F$_{4}$Zr in P2$_{1}$/c, No. 14, Cu interstitial defect (Cu$_\text{i}$); r²SCAN with HSE06 band edges (remark: further charges may be stable); (+3/+2) level relative to the valence band maximum 0.78 eV; (+3/+2) level's depth below the conduction band minimum 7.06 eV; (+2/+1) level relative to the valence band maximum 4.22 eV; (+2/+1) level's depth below the conduction band minimum 3.62 eV; (+1/0) level relative to the valence band maximum 6.47 eV; donor ionization energy (+1/0) 1.37 eV
Ta2O5 in C2/m, electrons; r²SCAN + SOC; S at carrier concentration 1e+18 cm⁻³ and T = 600 K -585 μV/K; S at carrier concentration 1e+19 cm⁻³ and T = 600 K -389 μV/K; S at carrier concentration 1e+20 cm⁻³ and T = 600 K -214 μV/K; S at carrier concentration 1e+21 cm⁻³ and T = 600 K -97 μV/K
B2 InRh, Mg replacing In (MgIn), substituted fraction x = 1/16; PBEsol+DMFT; largest paramagnetic-state d-shell local moment at long times 0.069 Bohr magnetons; maximum equal-time d-shell moment 1.143 Bohr magnetons
B$_{6}$Y in Pm-3m, No. 221, (1 1 0) surface, 14.4 Å thick layer; r²SCAN+SOC; density of states within about 0.2 eV of the Fermi energy 0.173 states/eV per atom